First-principles data

According to DFT (r2SCAN), Ta<sub>3</sub>Mo<sub>2</sub>Pt [P4/mmm] has an energy above hull (E<sub>hull</sub>) of 45 meV atom⁻¹, a cohesion energy of 7.15 eV per atom, a N(E<sub>F</sub>) of 0.58 per eV per atom, an unrenormalized Sommerfeld coefficient γ<sub>0</sub> of 8.22 mJ/(mol K²), a mass density of 15.42 g/cm^3 and a spin-orbit-corrected formation energy per atom of -0.347 eV per atom. According to DFT (r2SCAN), ScPdAu<sub>6</sub> [C2/m] has an energy above hull (E<sub>hull</sub>) of 30 meV atom⁻¹, a cohesion energy of 3.96 eV per atom, a N(E<sub>F</sub>) of 0.37 per eV per atom, an unrenormalized Sommerfeld coefficient γ<sub>0</sub> of 7.04 mJ/(mol K²), a mass density of 15.94 g/cm^3 and a spin-orbit-corrected formation energy per atom of -0.391 eV per atom. According to DFT (r2SCAN), Nb<sub>3</sub>Ge<sub>2</sub> [P4/mbm] has an energy above hull (E<sub>hull</sub>) of 42 meV atom⁻¹, a cohesion energy of 5.90 eV per atom, a N(E<sub>F</sub>) of 0.61 per eV per atom, an unrenormalized Sommerfeld coefficient γ<sub>0</sub> of 7.20 mJ/(mol K²) and a mass density of 8.42 g/cm^3. According to DFT (r2SCAN), Sc<sub>5</sub>Ni<sub>4</sub>Rh [P4/mmm] has an energy above hull (E<sub>hull</sub>) of 3 meV atom⁻¹, a cohesion energy of 5.00 eV per atom, a N(E<sub>F</sub>) of 0.57 per eV per atom, an unrenormalized Sommerfeld coefficient γ<sub>0</sub> of 13.4 mJ/(mol K²) and a mass density of 5.92 g/cm^3. At the DFT (r2SCAN) level, V<sub>4</sub>W<sub>2</sub>Al<sub>3</sub>C<sub>3</sub> [C2/c] shows an energy above hull (E<sub>hull</sub>) of 40 meV atom⁻¹, a cohesion energy of 6.11 eV per atom, a N(E<sub>F</sub>) of 0.43 per eV per atom, an unrenormalized Sommerfeld coefficient γ<sub>0</sub> of 12.1 mJ/(mol K²), a mass density of 7.75 g/cm^3 and a spin-orbit-corrected formation energy per atom of -0.417 eV per atom. According to DFT (r2SCAN), Mo<sub>4</sub>Rh<sub>2</sub>Ir<sub>3</sub> [C2/m] has an energy above hull (E<sub>hull</sub>) of 85 meV atom⁻¹, a cohesion energy of 6.31 eV per atom, a N(E<sub>F</sub>) of 0.75 per eV per atom, an unrenormalized Sommerfeld coefficient γ<sub>0</sub> of 15.84 mJ/(mol K²), a mass density of 14.72 g/cm^3 and a spin-orbit-corrected formation energy per atom of -0.230 eV per atom. At the DFT (r2SCAN) level, La<sub>2</sub>PdAg<sub>3</sub>Sn<sub>4</sub> [P-4m2] shows an energy above hull (E<sub>hull</sub>) of 60 meV atom⁻¹, a cohesion energy of 3.89 eV per atom, a N(E<sub>F</sub>) of 0.43 per eV per atom, an unrenormalized Sommerfeld coefficient γ<sub>0</sub> of 10.1 mJ/(mol K²), a mass density of 8.11 g/cm^3 and a spin-orbit-corrected formation energy per atom of -0.529 eV per atom. According to DFT (r2SCAN), NaSrRu<sub>2</sub>O<sub>8</sub> [I-4] has an energy above hull (E<sub>hull</sub>) of 25 meV atom⁻¹, a cohesion energy of 4.67 eV per atom, a N(E<sub>F</sub>) of 0.39 per eV per atom, an unrenormalized Sommerfeld coefficient γ<sub>0</sub> of 10.9 mJ/(mol K²) and a mass density of 4.31 g/cm^3. At the DFT (r2SCAN) level, Ta<sub>2</sub>VMn<sub>3</sub> [P6<sub>3</sub>/mmc] shows an energy above hull (E<sub>hull</sub>) of 21 meV atom⁻¹, a cohesion energy of 5.19 eV per atom, a N(E<sub>F</sub>) of 0.85 per eV per atom, an unrenormalized Sommerfeld coefficient γ<sub>0</sub> of 12.00 mJ/(mol K²), a mass density of 11.23 g/cm^3 and a spin-orbit-corrected formation energy per atom of -0.145 eV per atom. At the DFT (r2SCAN) level, Y<sub>3</sub>Au<sub>2</sub>Al<sub>7</sub> [Cmmm] shows an energy above hull (E<sub>hull</sub>) of 52 meV atom⁻¹, a cohesion energy of 4.31 eV per atom, a N(E<sub>F</sub>) of 0.44 per eV per atom, an unrenormalized Sommerfeld coefficient γ<sub>0</sub> of 12.6 mJ/(mol K²), a mass density of 5.83 g/cm^3 and a spin-orbit-corrected formation energy per atom of -0.632 eV per atom. At the r²SCAN+rVV10 level, Ba<sub>2</sub>CuSe<sub>2</sub>I<sub>2</sub> [I4/mmm] shows an energy above hull (E<sub>hull</sub>) of 4 meV atom⁻¹, a cohesion energy of 4.06 eV per atom, a N(E<sub>F</sub>) of 0.17 per eV per atom, an unrenormalized Sommerfeld coefficient γ<sub>0</sub> of 2.87 mJ/(mol K²), a mass density of 5.59 g/cm^3 and a spin-orbit-corrected formation energy per atom of -1.640 eV per atom. At the DFT (r2SCAN) level, NbVAs<sub>2</sub> [Pnma] shows an energy above hull (E<sub>hull</sub>) of 83 meV atom⁻¹, a cohesion energy of 4.85 eV per atom, a N(E<sub>F</sub>) of 0.12 per eV per atom, an unrenormalized Sommerfeld coefficient γ<sub>0</sub> of 1.12 mJ/(mol K²) and a mass density of 7.33 g/cm^3. According to DFT (r2SCAN), RhPt<sub>2</sub>Sn<sub>4</sub> [C2/m] has an energy above hull (E<sub>hull</sub>) of 52 meV atom⁻¹, a cohesion energy of 4.73 eV per atom, a N(E<sub>F</sub>) of 0.32 per eV per atom, an unrenormalized Sommerfeld coefficient γ<sub>0</sub> of 5.32 mJ/(mol K²), a mass density of 10.9 g/cm^3 and a spin-orbit-corrected formation energy per atom of -0.447 eV per atom. At the r²SCAN+rVV10 level, In<sub>2</sub>SnBi [P4mm] shows an energy above hull (E<sub>hull</sub>) of 122 meV atom⁻¹, a cohesion energy of 2.72 eV per atom, a N(E<sub>F</sub>) of 0.51 per eV per atom, an unrenormalized Sommerfeld coefficient γ<sub>0</sub> of 4.84 mJ/(mol K²), a mass density of 8.36 g/cm^3 and a spin-orbit-corrected formation energy per atom of 0.098 eV per atom. According to DFT (r2SCAN), Mg<sub>2</sub>Ag<sub>12</sub>Ga<sub>7</sub> [P-3] has an energy above hull (E<sub>hull</sub>) of 13 meV atom⁻¹, a cohesion energy of 2.79 eV per atom, a N(E<sub>F</sub>) of 0.30 per eV per atom, an unrenormalized Sommerfeld coefficient γ<sub>0</sub> of 15.1 mJ/(mol K²) and a mass density of 8.44 g/cm^3. According to DFT (r2SCAN), LaMgPtAl [Cmc2<sub>1</sub>] has an energy above hull (E<sub>hull</sub>) of 14 meV atom⁻¹, a cohesion energy of 4.60 eV per atom, a N(E<sub>F</sub>) of 0.40 per eV per atom, an unrenormalized Sommerfeld coefficient γ<sub>0</sub> of 3.80 mJ/(mol K²), a mass density of 7.31 g/cm^3 and a spin-orbit-corrected formation energy per atom of -0.864 eV per atom. According to DFT (r2SCAN), Y<sub>3</sub>Mg<sub>3</sub>CuZnGa [P-6] has an energy above hull (E<sub>hull</sub>) of 4 meV atom⁻¹, a cohesion energy of 3.24 eV per atom, a N(E<sub>F</sub>) of 0.67 per eV per atom, an unrenormalized Sommerfeld coefficient γ<sub>0</sub> of 14.22 mJ/(mol K²) and a mass density of 4.48 g/cm^3. At the DFT (r2SCAN) level, Ti<sub>3</sub>RhGa<sub>2</sub> [P4/mmm] shows an energy above hull (E<sub>hull</sub>) of 69 meV atom⁻¹, a cohesion energy of 4.78 eV per atom, a N(E<sub>F</sub>) of 0.67 per eV per atom, an unrenormalized Sommerfeld coefficient γ<sub>0</sub> of 9.54 mJ/(mol K²) and a mass density of 6.96 g/cm^3. According to DFT (r2SCAN), Au<sub>3</sub>Sn<sub>2</sub> [P-3m1] has an energy above hull (E<sub>hull</sub>) of 57 meV atom⁻¹, a cohesion energy of 3.41 eV per atom, a N(E<sub>F</sub>) of 0.32 per eV per atom, an unrenormalized Sommerfeld coefficient γ<sub>0</sub> of 3.75 mJ/(mol K²), a mass density of 12.26 g/cm^3 and a spin-orbit-corrected formation energy per atom of -0.046 eV per atom. At the DFT (r2SCAN) level, CaFe<sub>2</sub>Al<sub>10</sub> [Cmcm] shows an energy above hull (E<sub>hull</sub>) of 0.0 meV atom⁻¹, a cohesion energy of 3.88 eV per atom, a N(E<sub>F</sub>) of 0.20 per eV per atom, an unrenormalized Sommerfeld coefficient γ<sub>0</sub> of 6.1 mJ/(mol K²) and a mass density of 3.45 g/cm^3. According to DFT (r2SCAN), Ba<sub>2</sub>Mg<sub>6</sub>Al<sub>3</sub> [P-62m] has an energy above hull (E<sub>hull</sub>) of 99 meV atom⁻¹, a cohesion energy of 2.34 eV per atom, a N(E<sub>F</sub>) of 0.67 per eV per atom, an unrenormalized Sommerfeld coefficient γ<sub>0</sub> of 17.4 mJ/(mol K²) and a mass density of 2.61 g/cm^3. According to DFT (r2SCAN), YRh<sub>2</sub>Au [P4/mmm] has an energy above hull (E<sub>hull</sub>) of 52 meV atom⁻¹, a cohesion energy of 5.21 eV per atom, a N(E<sub>F</sub>) of 0.77 per eV per atom, an unrenormalized Sommerfeld coefficient γ<sub>0</sub> of 7.24 mJ/(mol K²), a mass density of 11.92 g/cm^3 and a spin-orbit-corrected formation energy per atom of -0.611 eV per atom. According to DFT (r2SCAN), Ti5Co2Zn4 [Pbam] has an energy above hull (E<sub>hull</sub>) of 15 meV atom⁻¹, a cohesion energy of 3.83 eV per atom, a N(E<sub>F</sub>) of 0.50 per eV per atom, an unrenormalized Sommerfeld coefficient γ<sub>0</sub> of 12.9 mJ/(mol K²) and a mass density of 6.47 g/cm^3. At the DFT (r2SCAN) level, Ba<sub>6</sub>PdCu [P-31c] shows an energy above hull (E<sub>hull</sub>) of 30 meV atom⁻¹, a cohesion energy of 2.68 eV per atom, a N(E<sub>F</sub>) of 0.71 per eV per atom, an unrenormalized Sommerfeld coefficient γ<sub>0</sub> of 13.44 mJ/(mol K²) and a mass density of 3.98 g/cm^3.